PBE predicts that B2S2Te (I41md) has a conventional cell volume of 341.4 Å³ and a number of formula units Z of 4.
r2SCAN+rVV10 gives anti-Ruddlesden–Popper Ba4As2O (I4/mmm) a conventional cell volume (14 atoms) of 454.4 Å³.
PBEsol gives rhombohedral PbCdTe2 (R-3m, No. 166) a conventional cell volume (hexagonal axes, 12 atoms) of 361.1 Å³.
PBEsol predicts that tetragonal TiAg2In4 (P4/mmm, No. 123) has a conventional cell volume (Z = 1) of 144.5 Å³ and a volume per atom of 20.64 Å³.
PBE predicts that tetragonal CsAu2Ge2 (I4/mmm, No. 139) has a conventional cell volume of 295.2 Å³ and a number of atoms in the cell of 10.
vdW-DF-cx gives trigonal BaWPO6 (P312, No. 149) a conventional cell volume of 124.7 Å³ and a number of atoms in the cell of 9.
rev-vdW-DF2 gives Na2IrF6 (P-31m) a conventional cell volume of 121.0 Å³ and a number of formula units Z of 1.
r2SCAN predicts that monoclinic LaPd6ThSe4S4 (P2/m, No. 10) has a conventional cell volume of 328.6 Å³, a number of formula units Z of 1 and a volume per atom of 20.54 Å³.